Calculated properties

When rhombohedral Co3Al4 (R-3m) is calculated with DFT-r2SCAN, the average atomic basin volume of cobalt from Bader analysis is 19.2 Å^3 and the average atomic basin volume of aluminum from Bader analysis is 7.1 Å^3.